Computed values

According to DFT-r2SCAN, In1 La2 Pt4 Si3 [P-4m2] has a conventional cell volume of 193.3 Å³, a number of atoms in the cell of 10 and a volume per atom of 19.33 Å³. At the MACE-MPA-0 (machine-learned potential) level, Hf2 Ir8 Ti1 Zn4 Zr1 [Imm2] shows a volume of the conventional unit cell (32 atoms) of 491.0 Å³ and a volume per atom of 15.34 Å³. According to MACE-MPA-0 (machine-learned potential), Ba2 Co1 Cu1 N1 [P4/mmm] has a unit cell volume of 119.5 Å³ and a number of atoms in the cell of 5. At the DFT-PBEsol level, As1 Mo1 P1 [P1] shows a conventional cell volume (Z = 4) of 186.4 Å³. According to MACE-MPA-0+D3(BJ) (machine-learned potential), Ge1 O8 Zr3 [I-42m] has a unit cell volume (Z = 2) of 269.4 Å³. At the DFT (LDA) level, C1 La1 Rh2 Si2 [I4/mmm] shows a unit cell volume (Z = 2) of 188.9 Å³. According to SCAN+rVV10, rutile ruthenium dioxide has a unit-cell volume of 61.98 Å³ and a number of atoms in the cell of 6. According to DFT-PBEsol, Cs1 F4 Rb3 [Pm-3m] has a volume of the conventional unit cell of 186.4 Å³ and a number of formula units Z of 1. At the DFT-PBE level, silver metaphosphate [Fd-3m] shows a volume of the unit cell of 801.9 Å³ and a number of atoms in the cell of 80. According to r²SCAN+rVV10, Cd1 Ge1 Li2 [Fm-3m] has a conventional cell volume of 256.2 Å³ and a number of atoms in the cell of 16. According to DFT-r2SCAN, B2 Pu1 Rh3 [P6/mmm] has a conventional cell volume of 79.20 Å³ and a number of atoms in the cell of 6. At the vdW-DF-cx level, Ta2Se [P-3m1] shows a volume of the conventional unit cell (Z = 2) of 116.7 Å³ and a volume per atom of 19.45 Å³.